[DFT-LDA] SiGe (Pmma, No. 51): unit cell volume = 84.80 Å³, number of atoms in the cell = 4
[r²SCAN] K6Na15Tl18H (Pm-3): unit cell volume (40 atoms) = 1212 Å³
[r²SCAN] AlTi2C MAX phase: unit cell volume (8 atoms) = 110.9 Å³
[TPSSh] AlIn2BAs4 (Amm2, No. 38): unit cell volume (Z = 2) = 369.5 Å³, volume per atom = 23.09 Å³
[r²SCAN] La2CI (R-3m, No. 166): unit cell volume (hexagonal axes, 12 atoms) = 327.6 Å³
[r²SCAN] KRbSe3 (Cmc21, No. 36): unit cell volume = 652.3 Å³, number of formula units Z = 4
[Stillinger-Weber (force field)] Zn3Cd5Se4Te4 (R3m, No. 160): unit cell volume (hexagonal axes, 48 atoms) = 1370 Å³, volume per atom = 28.54 Å³
[optB86b-vdW] cubic TaKO3: unit cell volume (Z = 1) = 64.10 Å³